r²SCAN run on B4 Pd7 in C2/c, No. 15 finished: ΔE_f = -0.22 eV/atom
r²SCAN run on Au1 Ca1 Cu1 Si2 in I-4m2, No. 119, (101) surface plane, top layer Cu, then Si finished: WF = 4.92 eV
r2SCAN+U run on Cs2KFeF6 double perovskite finished: average on-site IFC (Cs) = 34 N/m, average on-site IFC (K) = 62 N/m, average on-site IFC (Fe) = 335 N/m, average on-site IFC (F) = 87 N/m
r²SCAN run on Cs2Cd3S4 in Ibam finished: calculated E_g (direct) = 2.53 eV